First-principles data

Formula & Symmetry & Functional & Result \\
\hline
CuO3Ru & Imm2 & DFT (r2SCAN) & cell volume V 402.8 Å³; number of atoms in the cell 40 \\
Na4Ni7O24P6 & Cm & r2SCAN+U & cell volume V 924.1 Å³; number of atoms in the cell 82 \\
B4Fe8Ho3Mn3 & P6/mmm & DFT (r2SCAN) & cell volume V 230.4 Å³; number of atoms in the cell 18; volume per atom 12.80 Å³ \\
Mg2O3Zn & Immm & rigid-ion Morse (force field) & cell volume V 112.4 Å³; number of formula units Z 2 \\
monoclinic thorium dicarbide & - & PBE0 & cell volume V (12 atoms) 185.6 Å³ \\
lutetium & Fm-3m & revTPSS & cell volume V (4 atoms) 111.7 Å³; volume per atom 27.92 Å³ \\
TlAuBi2 & P4/mmm & SCAN & cell volume V (Z = 1) 107.7 Å³ \\
Sc2Ge & Pnma & DFT (r2SCAN) & cell volume V (Z = 4) 241.7 Å³ \\
AlInN2 & R-3m & PET-OMat-S+D3(BJ) (machine-learned potential) & cell volume V (hexagonal axes) 250.2 Å³; number of formula units Z 6 \\
I3PSc2 & P4/mmm & MACE-MPA-0 (machine-learned potential) & cell volume V 182.6 Å³; number of formula units Z 1 \\
Ge4PbC3 & P3m1 & GFN1-xTB (tight binding) & cell volume V 134.9 Å³; number of atoms in the cell 8 \\
Br2GaI & P63/mmc & HISS & cell volume V 343.3 Å³; number of formula units Z 2 \\